An As$_{i}$ center in hexagonal lanthanum oxide (in the growth regime where the defect forms most readily) was studied in r2SCAN with HSE06 band edges (remark: further charges may be stable), where its formation energy at the VBM for charge state +5 equals -6.33 eV, its formation energy at the VBM for charge state +4 equals -4.76 eV, its formation energy at the VBM for charge state +3 equals -4.13 eV, its formation energy at the VBM for charge state +2 equals -0.85 eV, its formation energy at the VBM for charge state +1 equals 1.75 eV and its formation energy at the VBM for charge state 0 equals 5.18 eV.
K$_6$AgBr$_5$ (potassium silver bromide) in C2/m, no. 12 was studied in r2SCAN+rVV10, where its average atomic basin volume of potassium from Bader analysis equals 22.3 Å³, its average atomic basin volume of silver from Bader analysis equals 52.7 Å³ and its average atomic basin volume of bromine from Bader analysis equals 48.4 Å³.
Conduction electrons in cesium iodide (CsI) in Fm$\bar{3}$m, no. 225 was studied in r2SCAN + SOC, where its S (300 K, doping 1e+18 cm⁻³) equals -360 uV/K, its S (300 K, doping 1e+19 cm⁻³) equals -175 uV/K, its S (300 K, doping 1e+20 cm⁻³) equals -73 uV/K and its S (300 K, doping 1e+21 cm⁻³) equals -40 uV/K.
Within r2SCAN+U, Cs$_8$Fe$_2$O$_7$ (cesium iron oxide) in P2$_1$/c, no. 14 is found to have a mean Bader charge on cesium atoms of 0.78 e, a mean Bader charge on iron atoms of 1.68 e and a mean Bader charge on oxygen atoms of -1.38 e.
Sc$_3$Mg$_2$AlB$_{12}$ (scandium magnesium aluminum boride) in P6/mmm, no. 191 was studied in r2SCAN meta-GGA, where its magnetic moment per atom equals 0.0 μ_B/atom.
Within r2SCAN+U, Fe4OF6 in P-1 is found to have a maximum spin moment within an atomic sphere of 3.49 Bohr magnetons.
Within r2SCAN meta-GGA, TlAl$_3$(BO$_3$)$_4$ in R32, no. 155 is found to have a convex hull distance ΔE$_{hull}$ of 0.0 meV atom⁻¹, a cohesive energy of 6.25 eV/atom, a theoretical density of 4.83 g/cm^3 and a ΔH$_f$ (incl. SOC) of -2.655 eV/atom.
ZrPt$_5$As (zirconium platinum arsenide) in P4/mmm, no. 123 was studied in PET-OMat-S (machine-learned potential), where its lowest optical-branch frequency at the BZ center (negative for an imaginary mode) equals 73.31 cm⁻¹.